Simulation summary

* monoclinic Fe₂Co₂Al₇ (space group C2/m): r²SCAN magnetic moment per atom 0.46 μB per atom
* tetragonal Gd₃ZrO (space group P-4m2): r²SCAN+SOC magnetic moment per atom 0.00 μB per atom
* trigonal InSiS₃ (space group P-31m): HSE06+D3 magnetic moment per atom 0.00 μB per atom
* monoclinic BaSrNi (space group C2/m): r²SCAN+rVV10 magnetic moment per atom 0.00 μB per atom
* rhombohedral AlVO₃ (space group R3c): HSE magnetic moment per atom 0.40 μB per atom
* orthorhombic GaTeCl (space group Pbca): HSE06+D3 magnetic moment per atom 0.00 μB per atom
* β-VTeO₄: HSE (remark: the magnetic order is undecided) magnetic moment per atom 0.17 μB per atom
* orthorhombic NiScO(BO₃) (space group Pmc2₁): r²SCAN+U magnetic moment per atom 0.00 μB per atom
* orthorhombic LaGaN₂ (space group Pbca): r²SCAN magnetic moment per atom 0.00 μB per atom
* rhombohedral CePa₃O₈ (space group R-3m): r²SCAN magnetic moment per atom 0.25 μB per atom
* tetragonal KNaTc₂O₆ (space group P4/mmm): r²SCAN magnetic moment per atom 0.00 μB per atom
* rhombohedral Lu₂Co₁₅Ru₂ (space group R-3m): r²SCAN magnetic moment per atom 1.48 μB per atom
* tetragonal BaSr₂LaRh (space group P4/mmm): r²SCAN magnetic moment per atom 0.04 μB per atom
* rhombohedral FrRhF₆ (space group R-3): r²SCAN magnetic moment per atom 0.00 μB per atom
* rhombohedral CrZr₃S₆ (space group R-3): r²SCAN magnetic moment per atom 0.00 μB per atom
* Ge3As4 (space group P4/nmm): r²SCAN+rVV10 magnetic moment per atom 0.00 μB per atom